amorphous Si0.83Sr0.17O1.35N0.32; DFT-r2SCAN (remark: a learned potential made the glass); energy of formation: -2.576 eV per atom
amorphous Al57Si37La6 oxynitride with 37% N; DFT-r2SCAN (remark: a learned potential made the glass); energy of formation: -2.345 eV per atom